DFT results

DFT-r2SCAN run on Ba5Rh2Zn5 [C2/m, No. 12] finished: formation enthalpy = -0.26 eV atom⁻¹